First-principles data

* tetragonal Ta3S2 [I4/mmm], substitutional hafnium impurity at the tantalum site (Hf(Ta)) (10-fold site), 1-in-15 replacement: vdW-DF3-opt1 density of states within about 0.4 eV of the Fermi energy 0.520 states/eV per atom
* tetragonal Ba2Au4Ge3Bi [P-4m2]: r2SCAN meta-GGA minimum Au–Ge interatomic distance 2.56 angstrom, minimum Au–Bi interatomic distance 2.88 angstrom, minimum Ba–Au interatomic distance 3.52 angstrom
* tetragonal CaYMgAl [P4mm]: r2SCAN meta-GGA 450 nm reflectance 53 %, 550 nm reflectance 54 %, 633 nm reflectance 57 %, 650 nm reflectance 57 %
* rhombohedral CaHfZn17 [R3m]: r2SCAN meta-GGA unsigned quadrupole coupling constant (QCC) of Hf 6.45 MHz, highest-frequency Hf NQR line 1.38 MHz
* wurtzite ZnSe [P63mc], Se on Zn's site, in the growth that favours it most: r2SCAN with HSE06 band edges defect formation energy at the valence band maximum (q = +2) 1.02 eV, defect formation energy at the valence band maximum (q = +1) 1.18 eV, defect formation energy at the valence band maximum (q = 0) 1.75 eV, defect formation energy at the valence band maximum (q = -1) 3.57 eV, defect formation energy at the valence band maximum (q = -2) 5.42 eV
* orthorhombic CaZnO2 [Pna2_1], (010) face, O termination above CaZn, O and CaZnO, from the bulk band edges: HSE06 hybrid DFT E_vac − E_VBM 5.66 eV
* monoclinic Ni2Pd8Cu [C2/m]: r2SCAN+SOC orbital moment μL of Ni for b-axis magnetisation 0.069 Bohr magnetons, orbital moment μL of Cu for b-axis magnetisation 0.002 Bohr magnetons
* tetragonal MgGaTiO4 [P4_122]: r2SCAN+U magnetization M 0.00 μB per atom
* orthorhombic YCuHfS4 [Imma]: r2SCAN+D3(BJ)-ATM calculated lowest direct band-gap energy E_dir 0.266 eV
* Hf3ZrBi4 [Pmmn]: r2SCAN+rVV10 average volume per atom 25.7 Å^3/atom
* K15CuSi16O16N16 [P1]: r2SCAN meta-GGA magnetization M 0.00 μB per atom
* tetragonal CaPt3Ge [P4mm]: r2SCAN meta-GGA bulk modulus B 138 GPa
* rhombohedral Tl3USb3S8 [R-3m]: HSE06 hybrid DFT calculated Eg 0.81 eV
* triclinic Ba3Pt4Bi4 [P-1]: r2SCAN+rVV10 mean Bader atomic volume of barium 27.4 Å^3, mean Bader atomic volume of platinum 28.7 Å^3, mean Bader atomic volume of bismuth 30.1 Å^3
* monoclinic Ba2CaTaO6 [C2/m]: WC density of states within about 0.2 eV of the Fermi energy 0.934 states/eV per atom
* rhombohedral Ba2Pd3In [R-3m]: r2SCAN meta-GGA real relative permittivity (n² − k²) at 633 nm 1.2, optical dielectric constant (imaginary part, 633 nm) 12
* PtCu2Al [F-43m]: EAM (force field) average volume per atom 12.8 Å^3/atom
* rhombohedral PrSI [R-3m]: r2SCAN+rVV10 effective mass of electrons in the (001) plane 0.89 m₀, electron effective mass me* along the c direction 12 m₀
* monoclinic CsKTl2Cl4 [P2/m]: r2SCAN+SOC magnitude of the valence-band spin splitting 0.00 meV, VB spin-splitting coefficient α 0.00 eV Å, CB spin splitting 0.00 meV, CB spin-splitting coefficient α 0.00 eV Å
* rhombohedral MgCd2CoO4 [R3m]: GGA-PBEsol (remark: not the ground state) density of states within about 0.2 eV of the Fermi energy 0.277 states/eV per atom, spin polarisation in the vicinity of the Fermi level -86.06 %, largest local spin magnetic moment μ_spin 2.441 Bohr magnetons
* pyrochlore dysprosium dititanate: r2SCAN meta-GGA Ti-site Vzz 4.46 ×10²¹ V/m², η of the EFG at Ti 0.00, unsigned quadrupole coupling constant (QCC) of Ti 26.7 MHz, highest-frequency Ti NQR line 5.71 MHz
* tetragonal Y5PtAu4 [P4/mmm]: r2SCAN meta-GGA real relative permittivity (n² − k²) at 633 nm -3.8, optical dielectric constant (imaginary part, 633 nm) 5.3
* monoclinic C11H15FN2O5 [C2]: r2SCAN+rVV10 formation energy relative to the convex hull 236 meV per atom, cohesive energy Ec 4.68 eV atom⁻¹, density 1.52 g/cm³
* 1L WSSe (S side down)/ZrC(100) interface: r2SCAN+rVV10 work of adhesion W_adh for rigid separation 0.557 J/m^2, vertical distance between the monolayer and the surface 3.04 angstrom, contact work function 4.02 eV, vacuum level (VL) shift due to the added sheet -0.487 eV
* tetragonal MnNi7As2Te2 [I4/mmm]: r2SCAN meta-GGA Mn 3d partial density of states at the Fermi level per eV per Mn atom 0.25, Ni 3d partial density of states at the Fermi level per eV per Ni atom 0.46, As 4s partial density of states at the Fermi level per eV per As atom 0.026, As 4p partial density of states at the Fermi level per eV per As atom 0.30, Te 5s partial density of states at the Fermi level per eV per Te atom 0.034, Te 5p partial density of states at the Fermi level per eV per Te atom 0.45
* TaGa2Al [I4/mmm]: r2SCAN meta-GGA mean Bader atomic volume of tantalum 19.1 Å^3, mean Bader atomic volume of gallium 16.1 Å^3, mean Bader atomic volume of aluminum 10.7 Å^3
* spinel cadmium gallium oxide [Fd-3m], under 4 GPa: CHGNet 0.3.0 (machine-learned potential) shear modulus (VRH average) 34.47 GPa, Young's modulus (Voigt–Reuss–Hill average) 96.82 GPa, elastic modulus C11 189.3 GPa, elastic modulus C12 159.1 GPa, elastic modulus C44 59.30 GPa, Hill-averaged Poisson ratio 0.405
* monoclinic LiLa3Mg2Ag3As6 [Cm]: r2SCAN meta-GGA average volume per atom 23.6 Å^3/atom
* monoclinic KCuSbBr6 [C2]: r2SCAN+U+rVV10 max. atomic-sphere spin moment ms 0.50 Bohr magnetons
* Heusler TiCo2Al [Fm-3m], +2.4% biaxial strain in the (001) plane: EAM (force field) lowest optical-branch frequency at the BZ center (negative for an imaginary mode) 167.0 cm⁻¹
* monoclinic SnSe2O6 [P2_1/c]: DFT-LDA average volume per atom 14.1 Å^3/atom
* cubic ScTiIrNi [F-43m], (110) face, thickness t = 10.9 Å: r2SCAN+rVV10 specific surface energy 1.81 J/m^2